First-principles data

the study of adsorption in HSE06 (starting from r2SCAN's structures) gives the (1 1 0) Na2HgO2 surface (I4/mmm) a hybrid-DFT (HSE06) adsorption energy for *H of -0.02 eV.